At the r²SCAN level, the Ta-V-Cr compound TaVCr (Imma, No. 74) shows a bulk modulus K of 235 GPa.
At the GGA-PBEsol level, Co6HfZr2Si6 (cobalt hafnium zirconium silicide) (I4/mmm, No. 139) shows a mean density of states in a window of roughly ±0.4 eV centred on EF of 0.563 states/eV per atom, a shear modulus (VRH average) of 117.9 GPa, a VRH Young's modulus of 296.1 GPa, a c11 of 331.0 GPa, a c12 of 133.1 GPa and a c13 of 134.5 GPa.
According to r²SCAN+rVV10, Nb2PdSe2S4 (C2/m, No. 12) has an overall nucleus-to-nucleus thickness of the 2D sheet of 3.98 angstrom, an interlayer distance in the bulk crystal of 6.08 angstrom and a shortest interlayer contact of 3.46 angstrom.
According to HSE, Na2BaAs4 (C2/c) has a calculated energy gap of 0.59 eV.
At the r²SCAN level, AcHS (P63/mmc, No. 194) (at 300 K) shows a phonon thermal conductivity (κph) of 8.3 W/m-K, a lattice thermal conductivity κl in the absence of isotopic disorder of 8.8 W/m-K, a lattice thermal conductivity of a polycrystal with 100 nm grains of 5.2 W/m-K, a lattice thermal diffusivity of 5.6 mm²/s, a CV/V of 1.47 MJ/(m³ K) and a heat-capacity-weighted anharmonic phonon linewidth as a percentage of frequency of 1.2.
At the r²SCAN+rVV10 level, Pt2GeBi3 (Pm, No. 6) shows a platinum 5d density of states at the Fermi energy per eV per platinum atom of 0.13, a germanium 4s density of states at the Fermi energy per eV per germanium atom of 0.048, a germanium 4p density of states at the Fermi energy per eV per germanium atom of 0.26, a bismuth 6s density of states at the Fermi energy per eV per bismuth atom of 0.028 and a bismuth 6p density of states at the Fermi energy per eV per bismuth atom of 0.32.
At the r²SCAN+rVV10, against HSE06's band edges level, a substitutional Na impurity at the Zn site (Na_Zn) in Zn(N3)2 (P21/c, No. 14) shows a donor ionization energy of 2.07 eV, a defect acceptor level above the valence band edge of 3.40 eV, a deepest defect level measured from the nearest band edge of 2.07 eV, a defect luminescence band maximum of 0.58 eV and a classical barrier for nonradiative carrier capture of 0.03 eV.
According to r²SCAN, CuSc5Se4 (copper scandium selenide) (I4/m, No. 87) has an E_f of -1.50 eV atom⁻¹.
At the HSE level, CsK2Ho(PO4)2 (P-3m1, No. 164) shows an electronic dielectric constant of 2.62, an index of refraction (n) of 1.62, a Δn of 0.017, a below-bandgap Fresnel reflectance of 0.056 and an electronic polarizability volume of 18.4 Å³ per formula unit.
At the r²SCAN level, V4AlC2As (P-6m2, No. 187) shows a plasma frequency ωp of 3.20 eV, an RMS Fermi velocity of 3.06 ×10⁵ m/s, a bulk resistivity × electron mean free path of 16.1 ×10⁻¹⁶ Ω m², a lowest Drude plasma frequency of 1.44 eV, a maximum plasma energy ħω_p of 3.78 eV and a product of bulk resistivity and mean free path (ρ0λ) along the optimal axis of 11.6 ×10⁻¹⁶ Ω m².
At the r²SCAN+U level, NiMn3Sn2(PO4)6 (P1, No. 1) shows an effective mass of holes in the [01−1] direction of 8.6 m_0 and an effective mass of holes in the a direction of 32 m_0.
According to r²SCAN+U, Fe2CrO5 (iron chromium oxide) (C2/c, No. 15) has a bulk modulus K of 204 GPa.
At the r²SCAN+D3(BJ) level, TaTi2S5Se (P3m1, No. 156) shows a lowest zone-center optical phonon frequency (negative if imaginary) of 20.85 1/cm.
According to r²SCAN, the Cu-Au-Ga compound Cu3Au3Ga2 (Fmmm, No. 69) has a mean density of states in a window of roughly ±0.4 eV centred on EF of 0.295 states/eV per atom and a max. Γ phonon freq. (computed cell) of 197.0 1/cm.
According to GGA-PBEsol, the (10-1) MgAl3GeN5 surface (P21, No. 4) has a surface energy per unit area of 2.06 J/m².
At the r²SCAN level, Cs3AuSi4 (cesium gold silicide) (Pmmn, No. 59) (at 300 K) shows an a-axis lattice thermal conductivity of a single 100 nm grain of 0.41 W/m-K, an intragrain lattice thermal conductivity along b for a grain size of 100 nm of 0.28 W/m-K and a c-axis lattice thermal conductivity of a single 100 nm grain of 0.61 W/m-K.